| crystal | symmetry | case | method | remark | result |
|---|---|---|---|---|---|
| AlHfZn₄ | P6/mmm, #191 | - | PET-OMAD-S (machine-learned potential) | - | average volume per atom 15.4 Å3/atom |
| VP(101̄0) grown on RbNdSe₂(0001) | - | - | r²SCAN+rVV10 | - | minimum distance across the interface d_min 3.36 Å; dipole-induced potential shift at the interface 2.74 eV |
| Ti₆Pd₇Al₁₆ | Fm3̄m, #225 | - | DFT (r2SCAN) | - | titanium electric field gradient (Vzz) 1.65 ×10²¹ V/m²; (Vxx − Vyy)/Vzz at the Ti site 0.00; magnitude of the Ti quadrupole coupling constant 9.83 MHz; highest zero-field quadrupole resonance frequency of the Ti nuclei 2.11 MHz |
| Y₂MnGaC | P4/mmm, #123 | - | DFT (r2SCAN) | - | ΔHf -0.53 eV per atom |
| Zn₃Al₂SeS₅ | R3, #146 | holes | HSE06 + spin-orbit coupling | - | S (900 K, doping 1e+18 cm⁻³) 718 uV/K; S (900 K, doping 1e+19 cm⁻³) 520 uV/K; S (900 K, doping 1e+20 cm⁻³) 322 uV/K; S (900 K, doping 1e+21 cm⁻³) 133 uV/K |
| KTl2ScF6 | Fm-3m | - | DFT (r2SCAN) | - | density 5.53 g/cm3; formation energy with respect to competing phases 21 meV atom⁻¹; cohesive energy per atom 4.52 eV per atom |
| KMoO(PO₄)Cl | P4/nmm, #129 | - | r²SCAN+U | - | potassium electric field gradient (Vzz) -0.35 ×10²¹ V/m²; (Vxx − Vyy)/Vzz at the K site 0.00; magnitude of the K quadrupole coupling constant 0.513 MHz; highest zero-field quadrupole resonance frequency of the K nuclei 0.257 MHz; molybdenum electric field gradient (Vzz) 8.56 ×10²¹ V/m²; (Vxx − Vyy)/Vzz at the Mo site 0.00 |
| Hf₂IrSi₂ | Immm, #71 | - | DFT (r2SCAN) | - | unscreened Drude plasma energy 3.90 eV; lowest of the three principal unscreened plasma energies 3.01 eV; lowest-energy plasmon 20.54 eV; absorptance averaged over the solar spectrum in the opaque limit 46 %; light transmittance τv of a 10 nm layer 29 %; spectral extent of optical hyperbolicity 0.00 eV |
| C13H17BrO5S | P21 | - | r²SCAN+rVV10 | - | dNN(C–H) 1.08 Å; dNN(C–O) 1.21 Å; shortest C–C distance 1.39 Å; dNN(O–S) 1.43 Å; dNN(C–Br) 2.04 Å |
| Mg14MnVO16 | Pmmm | - | r²SCAN+U | - | electron density-of-states effective mass 0.37 m₀; NC (300 K) 5.6e+18 cm⁻³; separation between the lowest conduction band and the next one of the same spin 1.16 eV; hole density-of-states effective mass 20 m₀; effective valence band density of states (300 K) 2.3e+21 cm⁻³; separation of the two highest valence bands in the VBM spin channel 0.03 eV |
| Y₄GaSeS₂ | P2/m, #10 | - | DFT (r2SCAN) | - | L* 67; CIELAB red-green coordinate a* 3; colour coordinate b* 6; C* value in CIELAB color space 7 |
| 2H-WSe₂ | P6₃/mmc, #194 | B substituting for W | r²SCAN+rVV10 with HSE06 band edges | further charges may be stable | no. of unpaired e⁻ (charge 0) 1 |
| LaIr | Pnma, #62 | - | DFT (r2SCAN) | - | ε″ (interband, 3 eV) 18; ε″ (interband, 5 eV) 8.2 |
| CdSnSTe | R3m | - | DFT (r2SCAN) | - | density of states within about 0.2 eV of the Fermi energy 0.056 states/eV per atom |
| Ti₃Ir₄Al | Pmma, #51 | - | DFT (r2SCAN) | - | plasma energy 3.55 eV; square root of the mean-square Fermi velocity 3.13 ×10⁵ m/s; electrical resistivity times electron MFP 13.0 ×10⁻¹⁶ Ω m²; ωp,min 2.16 eV; largest principal value of ωp 4.15 eV; resistivity scaling figure of merit ρλ for the best axis 9.83 ×10⁻¹⁶ Ω m² |
| Zr₅Fe₂Pd | I4/mcm, #140 | - | DFT (r2SCAN) | - | Zr 4d PDOS at EF (states/eV/Zr atom) 0.94; Fe 3d PDOS at EF (states/eV/Fe atom) 0.74; Pd 4d PDOS at EF (states/eV/Pd atom) 0.19 |